According to r2SCAN, KCuF3 (P4/mbm) has a net moment per formula unit of 0.00 μB.
At the r2SCAN+rVV10 level, monoclinic CsTlI4 (cesium thallium iodide) (P2_1/c) shows a magnetic moment of 0.00 μB/formula unit.
At the HSE06+D3 level, orthorhombic Cd2ZnTe2Se (Cmc2_1) shows a magnetic moment of 0.00 μB/formula unit.
According to r2SCAN, pyrite FeS2 has a total spin moment of 0.00 μB per formula unit.